Calculated properties

Calculations on CaAuAgGe2 (I-4m2) (on the lattice of CaAuCuGe2) with r2SCAN yield a lowest q = 0 optical phonon frequency ν_opt (minus sign if imaginary) of 56.79 cm^-1.

With r2SCAN+D3(BJ), we obtain for SrAgI2Br (#5) a lowest q = 0 optical phonon frequency ν_opt (minus sign if imaginary) of 11.48 cm^-1, a mean high-frequency relative permittivity of 3.979 and a directionally averaged long-wavelength refractive index of 1.995.

Calculations on ordered Ba0.25Sr0.75NiSi (#107) (1 GPa) with PET-MAD-S 1.6 (machine-learned potential) yield a lowest q = 0 optical phonon frequency ν_opt (minus sign if imaginary) of 80.55 cm^-1.

With PBEsol, we obtain for SiO2 (Ama2) a lowest q = 0 optical phonon frequency ν_opt (minus sign if imaginary) of 31.13 cm^-1.